Calculated properties

Q: What does DFT-r2SCAN give for orthorhombic GaPdMg (space group No. 62)?
A: The unit cell volume (Z = 4) is 197.3 Å³.

Task: estimate the revPBE result for cubic SnAuNi2 (space group No. 225).
Answer: conventional cell volume (16 atoms) 239.8 Å³